Calculated properties

crystal; symmetry; system; functional; remark; result
WSSe; Pm; +1.5% uniaxial strain along [001]; PET-MAD-S 1.6+D3(BJ) (machine-learned potential); -; mean atomic volume 20 Å3/atom
I-42d AgGaTe2(101) on I-42d AgInSe2(101), fit 2; -; -; hybrid DFT (HSE06); not checked against measurements; "VBM of AgGaTe2 relative to AgInSe2 0.64 eV; CBM of AgGaTe2 relative to AgInSe2 0.82 eV"